DFT results

compound  space group  method  Fermi-level density of states [per eV per atom]
cubic intermetallic Ag7Au  Fm-3m  r2SCAN  0.24
rhombohedral iron titanium telluride (FeTi3Te6)  R-3  r2SCAN  0.37
monoclinic intermetallic Sr3NiZn3  C2/m  r2SCAN  0.68
Sc3Ni7B2  P63/mmc  r2SCAN  0.48
monoclinic intermetallic Sc2PdSn  P21/m  r2SCAN  0.28
trigonal intermetallic BaScPt2Ga2  P-3m1  r2SCAN  0.52
orthorhombic intermetallic La3Cu3Al8  Immm  r2SCAN  0.44
SrCaAu2Al2  P-3m1  r2SCAN  0.54
monoclinic intermetallic CaMg5Au6  P2/m  r2SCAN  0.28
orthorhombic intermetallic V4Cr3Ni  Pmmm  r2SCAN  0.67
tetragonal intermetallic Fe2Pd3Cu  P4/mmm  r2SCAN  0.66
rhombohedral Sc8Ge3SeS4  R-3m  r2SCAN  0.24
Ce2Fe17H3  R-3m  r2SCAN  0.66
Pd5InP  P4/mmm  r2SCAN  0.15
tetragonal intermetallic V2CrFe  P4/mmm  r2SCAN  0.46
orthorhombic intermetallic MgCuAl  Fmmm  r2SCAN  0.25
trigonal ordered LaPtSb0.5P0.5  P3m1  r2SCAN  0.34
orthorhombic intermetallic Mg6Pd5Au  Cmmm  r2SCAN  0.36
hexagonal intermetallic Zr3Ti2In3  P63/mcm  r2SCAN  0.63
tetragonal zirconium vanadium palladium nitride (Zr2VPdN)  P4/mmm  r2SCAN  0.32
AuIn  Pnma  r2SCAN  0.28
monoclinic intermetallic Sr3Cu2Ag4  C2/m  r2SCAN  0.35
tetragonal intermetallic Fe2Rh5Cu  I4/mmm  r2SCAN  0.65
Ce5Cm3N8  R-3m  r2SCAN  0.74
orthorhombic intermetallic ScTi  Pbcm  r2SCAN  0.27
cubic yttrium iridium boride (YIr3B)  Pm-3m  r2SCAN  0.47
orthorhombic intermetallic Ca4CuZn3  Pmm2  r2SCAN  0.67
YNi2Zn2  I4/mmm  r2SCAN  0.51
Cr7Mn  R-3m  r2SCAN  0.31
triclinic intermetallic V5Mo2Al2  P-1  r2SCAN  0.82
HfPt12In3  P4/mmm  r2SCAN  0.66
orthorhombic intermetallic Sc5Rh2In4  Pbam  r2SCAN  0.45